Calculated properties

- AgBiO(AsO₄) in C2/c: DFT-r2SCAN maximum ρλ over the transport axes 604 ×10⁻¹⁶ Ω m²
- aluminum antimonide (110) (F4̄3m) on calcium magnesium nitride (0001) (P3̄m1): r2SCAN+rVV10 W_sep 0.841 J/m², closest atomic contact across the interface 1.86 Å, interface dipole Δ 1.69 eV